Computed values

zinc-blende AlP (space group F-43m) by GGA-PBE → unit cell volume (8 atoms) 166.9 Å³